DFT results

With PBEsol, we obtain for the (110) surface plane of pyrite-type palladium pernitride (6.9 Å thick film) (remark: doubtful: a label or description may not fit the structure that was computed) a film thickness (nucleus to nucleus) of 10.72 angstrom.
Calculations on the (010) surface plane of RbBr₂Cl in Cm (7.7 Å thick film) with PBEsol (remark: doubtful) yield a film thickness (nucleus to nucleus) of 4.779 angstrom.